First-principles data

When α-RuP4 is calculated with r²SCAN, the constant-volume heat capacity at 50 K is 8.0 J/(mol K), the constant-volume heat capacity at 100 K is 36.0 J/(mol K), the constant-volume heat capacity at 200 K is 80.0 J/(mol K), the constant-volume heat capacity at 298 K is 100.0 J/(mol K), the constant-volume heat capacity at 600 K is 117.5 J/(mol K) and the constant-volume heat capacity at 1000 K is 122.0 J/(mol K).

When Zn3Ga (P21/m) is calculated with r²SCAN, the E above hull is 53 meV per atom, the cohesive energy E_c is 1.76 eV atom⁻¹, the density of states at the Fermi energy is 0.24 per eV per atom, the bare electronic specific heat coefficient γ is 2.28 mJ/(mol K²) and the mass density is 7.07 g/cc.

When NbNiPt (Pma2) is calculated with PBEsol+DMFT, the Sommerfeld coefficient γ is 15.714 mJ/(mol K²).

We ran r2SCAN+rVV10 on La3SbSe2 (Immm) and found that its E above hull is 8 meV per atom, its cohesive energy E_c is 5.50 eV atom⁻¹, its density of states at the Fermi energy is 0.49 per eV per atom, its bare electronic specific heat coefficient γ is 6.90 mJ/(mol K²), its mass density is 6.35 g/cc and its E_form (SOC) is -2.021 eV atom⁻¹.